Simulation summary

At the DFT-r2SCAN level, tetragonal LaAg2Al2 [I4/mmm] shows an E_above_hull of 29 meV per atom, an energy of cohesion of 3.74 eV/atom, a density of states at the Fermi energy of 0.52 per eV per atom, an unenhanced Sommerfeld coefficient γ of 6.10 mJ/(mol K²) and a density ρ of 6.31 g/cm3.

According to DFT-r2SCAN, tetragonal dihafnium silicide (Hf2Si) [I4/mcm] has a C_V at 50 K of 20.1 J/(mol K), a C_V at 100 K of 43.5 J/(mol K), a C_V at 200 K of 62.7 J/(mol K), a C_V at 298 K of 68.7 J/(mol K), a C_V at 600 K of 73.2 J/(mol K) and a C_V at 1000 K of 74.1 J/(mol K).

According to DFT-r2SCAN, Sr2Ir3PtSi4 [P-4m2] has an E_above_hull of 98 meV per atom, an energy of cohesion of 5.80 eV/atom, a density of states at the Fermi energy of 0.53 per eV per atom, an unenhanced Sommerfeld coefficient γ of 12.5 mJ/(mol K²), a density ρ of 9.93 g/cm3 and a heat of formation with spin-orbit effects included of -0.862 eV/atom.

According to DFT-r2SCAN, tetragonal Rh5IrZn4 [P4/mmm] has an E_above_hull of 53 meV per atom, an energy of cohesion of 4.32 eV/atom, a density of states at the Fermi energy of 0.54 per eV per atom, an unenhanced Sommerfeld coefficient γ of 12.8 mJ/(mol K²), a density ρ of 11.98 g/cm3 and a heat of formation with spin-orbit effects included of -0.305 eV/atom.

According to DFT-r2SCAN, orthorhombic Ca5PtAg2 [Pbam] has an E_above_hull of 37 meV per atom, an energy of cohesion of 3.18 eV/atom, a density of states at the Fermi energy of 0.53 per eV per atom, an unenhanced Sommerfeld coefficient γ of 10.00 mJ/(mol K²), a density ρ of 4.42 g/cm3 and a heat of formation with spin-orbit effects included of -0.432 eV/atom.

At the PBEsol+DMFT level, ScAu2NiB [P4/mmm] shows a Sommerfeld coefficient γ of 6.765 mJ/(mol K²).

According to r2SCAN+U, monoclinic sodium iron double molybdate (NaFeMo2O8) [C2/c] has a C_V at 50 K of 48 J/(mol K), a C_V at 100 K of 113 J/(mol K), a C_V at 200 K of 187 J/(mol K), a C_V at 298 K of 226 J/(mol K), a C_V at 600 K of 272 J/(mol K) and a C_V at 1000 K of 289 J/(mol K).

At the DFT-r2SCAN level, Ta8Rh [I4/mmm] shows an E_above_hull of 2 meV per atom, an energy of cohesion of 7.84 eV/atom, a density of states at the Fermi energy of 0.81 per eV per atom, an unenhanced Sommerfeld coefficient γ of 17.10 mJ/(mol K²), a density ρ of 16.39 g/cm3 and a heat of formation with spin-orbit effects included of -0.168 eV/atom.

According to r2SCAN+U, Zn3MnF8 [Cm] has a C_V at 50 K of 62 J/(mol K), a C_V at 100 K of 143 J/(mol K), a C_V at 200 K of 228 J/(mol K), a C_V at 298 K of 260 J/(mol K), a C_V at 600 K of 288 J/(mol K) and a C_V at 1000 K of 295 J/(mol K).

According to PBEsol+DMFT, Sc2Co3Ir [R-3m] has a Sommerfeld coefficient γ of 18.132 mJ/(mol K²).

According to r2SCAN+U, rhombohedral MnCrTi(PO4)3 [R3c] has a lattice vibrational entropy at 50 K of 16 J/(mol K), a lattice vibrational entropy at 100 K of 65 J/(mol K), a lattice vibrational entropy at 200 K of 180 J/(mol K), a lattice vibrational entropy at 298 K of 283 J/(mol K), a lattice vibrational entropy at 600 K of 524 J/(mol K) and a lattice vibrational entropy at 1000 K of 731 J/(mol K).

According to DFT-r2SCAN, ScW4Mo5 [P4/mmm] has an E_above_hull of 42 meV per atom, an energy of cohesion of 6.37 eV/atom, a density of states at the Fermi energy of 0.51 per eV per atom, an unenhanced Sommerfeld coefficient γ of 12.1 mJ/(mol K²), a density ρ of 12.91 g/cm3 and a heat of formation with spin-orbit effects included of 0.045 eV/atom.

According to r2SCAN+rVV10, monoclinic Ta4WSe10 [Cm] has an E_above_hull of 1 meV per atom, an energy of cohesion of 5.46 eV/atom, a density of states at the Fermi energy of 0.20 per eV per atom, an unenhanced Sommerfeld coefficient γ of 7.0 mJ/(mol K²), a density ρ of 8.58 g/cm3 and a heat of formation with spin-orbit effects included of -0.868 eV/atom.

At the r2SCAN+rVV10 level, monoclinic C6H2NF5 [Cc] shows a C_V at 50 K of 41 J/(mol K), a C_V at 100 K of 80 J/(mol K), a C_V at 200 K of 141 J/(mol K), a C_V at 298 K of 182 J/(mol K), a C_V at 600 K of 258 J/(mol K) and a C_V at 1000 K of 300 J/(mol K).

According to r2SCAN+rVV10, Y2MnSe4 [Fd-3m] has a lattice vibrational entropy at 50 K of 33.6 J/(mol K), a lattice vibrational entropy at 100 K of 98.7 J/(mol K), a lattice vibrational entropy at 200 K of 198.1 J/(mol K), a lattice vibrational entropy at 298 K of 263.2 J/(mol K), a lattice vibrational entropy at 600 K of 382.9 J/(mol K) and a lattice vibrational entropy at 1000 K of 471.1 J/(mol K).

At the DFT-r2SCAN level, tetragonal FeAlGe [P4/nmm] shows an E_above_hull of 64 meV per atom, an energy of cohesion of 4.14 eV/atom, a density of states at the Fermi energy of 0.25 per eV per atom, an unenhanced Sommerfeld coefficient γ of 1.74 mJ/(mol K²) and a density ρ of 5.92 g/cm3.

According to PET-OMAD-S (machine-learned potential), TaSn [P213] has a wavenumber of the lowest-lying optical phonon at the Brillouin zone centre (negative if imaginary) of 65.83 cm^-1, a coefficient of linear expansion at 300 K averaged over the three principal axes of 9.268 ×10⁻⁶ K⁻¹, a mode-averaged Grüneisen parameter at T = 300 K of 2.072, a heat capacity at constant pressure (300 K) of 48.82 J/(mol K) and an entropy at 298.15 K of 77.92 J/(mol K).

At the DFT-r2SCAN level, hexagonal CoAl2 [P-62m] shows an E_above_hull of 106 meV per atom, an energy of cohesion of 4.30 eV/atom, a density of states at the Fermi energy of 0.31 per eV per atom, an unenhanced Sommerfeld coefficient γ of 2.22 mJ/(mol K²) and a density ρ of 4.90 g/cm3.

According to DFT-r2SCAN, Sr4ZnIn3 [P4/mmm] has an E_above_hull of 34 meV per atom, an energy of cohesion of 2.43 eV/atom, a density of states at the Fermi energy of 0.56 per eV per atom, an unenhanced Sommerfeld coefficient γ of 10.64 mJ/(mol K²) and a density ρ of 4.85 g/cm3.

According to PBEsol+DMFT, the (11-20) surface of Zr4RuAlC2 [P-6m2] (6.5 Å film) has a Sommerfeld coefficient γ of 8.656 mJ/(mol K²).

According to DFT-r2SCAN, Ca3Rh2Zn3 [Cmcm] has an E_above_hull of 14 meV per atom, an energy of cohesion of 3.14 eV/atom, a density of states at the Fermi energy of 0.45 per eV per atom, an unenhanced Sommerfeld coefficient γ of 8.48 mJ/(mol K²) and a density ρ of 5.15 g/cm3.

At the r2SCAN+rVV10, harmonic, at constant volume level, tetragonal Ag2CdGeS4 [I-4] (element: Ge) shows a harmonic heat capacity C_V at 298 K (r2SCAN) of 182.4 J/(mol K).

According to PBEsol+DMFT, hexagonal Y2Co3Ru3Ni4 [P6/mmm] (1/1 superlattice) has a Sommerfeld coefficient γ of 92.17 mJ/(mol K²).

At the PBEsol+DMFT level, monoclinic Zr3Nb2C4 [C2/m] shows a Sommerfeld coefficient γ of 6.642 mJ/(mol K²).

According to DFT-r2SCAN, monoclinic lithium holmium tetraphosphate (LiHoP4O12) [C2/c] has a lattice vibrational entropy at 50 K of 18 J/(mol K), a lattice vibrational entropy at 100 K of 68 J/(mol K), a lattice vibrational entropy at 200 K of 176 J/(mol K), a lattice vibrational entropy at 298 K of 275 J/(mol K), a lattice vibrational entropy at 600 K of 508 J/(mol K) and a lattice vibrational entropy at 1000 K of 715 J/(mol K).

According to DFT-r2SCAN, trigonal Ti10GeBi6 [P-31m] has an E_above_hull of 69 meV per atom, an energy of cohesion of 4.05 eV/atom, a density of states at the Fermi energy of 0.65 per eV per atom, an unenhanced Sommerfeld coefficient γ of 26.2 mJ/(mol K²), a density ρ of 8.97 g/cm3 and a heat of formation with spin-orbit effects included of -0.226 eV/atom.

According to PBEsol+DMFT, CoPdNi5 [R3m] has a Sommerfeld coefficient γ of 123.34 mJ/(mol K²).

According to DFT-r2SCAN, tetragonal Ca2AgAu4Sn3 [P-4m2] has an E_above_hull of 53 meV per atom, an energy of cohesion of 3.52 eV/atom, a density of states at the Fermi energy of 0.37 per eV per atom, an unenhanced Sommerfeld coefficient γ of 8.8 mJ/(mol K²), a density ρ of 9.37 g/cm3 and a heat of formation with spin-orbit effects included of -0.481 eV/atom.

At the DFT-r2SCAN level, orthorhombic Ba2CaAlGe2 [Ibam] shows an E_above_hull of 69 meV per atom, an energy of cohesion of 3.50 eV/atom, a density of states at the Fermi energy of 0.47 per eV per atom, an unenhanced Sommerfeld coefficient γ of 6.66 mJ/(mol K²) and a density ρ of 4.43 g/cm3.

According to DFT-r2SCAN, Y2Ir3AlSi4 [P-4m2] has an E_above_hull of 62 meV per atom, an energy of cohesion of 6.18 eV/atom, a density of states at the Fermi energy of 0.45 per eV per atom, an unenhanced Sommerfeld coefficient γ of 10.5 mJ/(mol K²), a density ρ of 8.82 g/cm3 and a heat of formation with spin-orbit effects included of -0.988 eV/atom.

At the r2SCAN+rVV10 level, monoclinic La4RhPSe2 [P2/m] shows an E_above_hull of 81 meV per atom, an energy of cohesion of 5.71 eV/atom, a density of states at the Fermi energy of 0.83 per eV per atom, an unenhanced Sommerfeld coefficient γ of 15.60 mJ/(mol K²) and a density ρ of 6.33 g/cm3.

According to r2SCAN+rVV10, non-crystalline Ta0.72Si0.28O2.36 (remark: a learned potential made the glass) has a vibrational entropy at 300 K of 2.26 k_B per atom and a zero-point energy (ZPE) of 80.2 meV per atom.